{"compound": "TiNiCo6", "space_group": "Fm-3m", "method": "MACE-MPA-0 (machine-learned potential)", "cell volume V (32 atoms) [Å³]": 362.4, "volume per atom [Å³]": 11.32}
{"compound": "Mg2Ag7ZnSb2", "space_group": "Cmmm", "method": "r2SCAN", "conventional cell volume [Å³]": 462.5, "number of atoms in the cell": 24}
{"compound": "MgInAsTe", "space_group": "Pmn2_1", "method": "r²SCANh", "unit-cell volume (8 atoms) [Å³]": 245.6, "volume per atom [Å³]": 30.70}
{"compound": "AgNi3Cu3Al", "space_group": "R3m", "method": "HSE06", "cell volume (hexagonal axes) [Å³]": 294.1, "number of formula units Z": 3}
{"compound": "Ca2PdGa3", "space_group": "Fmmm", "method": "r2SCAN", "volume of the conventional unit cell (Z = 8) [Å³]": 1019}
{"compound": "Ge4STe2Se", "space_group": "Pm", "method": "rVV10", "unit cell volume (8 atoms) [Å³]": 216.8}
{"compound": "AlSb", "space_group": "P4/nmm", "method": "optB88-vdW", "unit-cell volume (4 atoms) [Å³]": 94.70, "volume per atom [Å³]": 23.68}
{"compound": "LiAg2Ge", "space_group": "Fm-3m", "method": "MACE-MPA-0 (machine-learned potential)", "unit cell volume (Z = 4) [Å³]": 264.2, "volume per atom [Å³]": 16.51}
{"compound": "TiReS4", "space_group": "P-3m1", "method": "rev-vdW-DF2", "unit-cell volume (Z = 2) [Å³]": 220.4, "volume per atom [Å³]": 18.37}
{"compound": "CaAuC2", "space_group": "Amm2", "method": "HSE06", "volume of the unit cell (8 atoms) [Å³]": 122.1, "volume per atom [Å³]": 15.26}
{"compound": "Y2TiNbGe2", "space_group": "P-4m2", "method": "PBEsol", "unit cell volume (6 atoms) [Å³]": 122.5}
{"compound": "Li2BeGeS4", "space_group": "Pc", "method": "r2SCAN", "cell volume V (16 atoms) [Å³]": 295.7}